Computed values

Formula; Symmetry; System; Functional; Cell volume per atom [Å^3/atom]
CsTcH2F8; #2; -; r²SCAN; 15.5
Zn2AuAlTe4; #121; -; r²SCAN; 29.3
ScInSe2; R3m; -; r²SCAN+rVV10; 25.1
CsBaNiCl6; I-4m2; -; r²SCAN+U+rVV10; 25.2
AlTi2N3; #186; -; r²SCAN; 9.9
Sr2Ca2In2N; #141; -; r²SCAN; 27.5
Ag2CuAlSe4; #82; uniaxial strain ε = +2.4% along [001]; r²SCAN; 23.8
Cr2TiNb10VO8; #123; -; r²SCAN; 13.1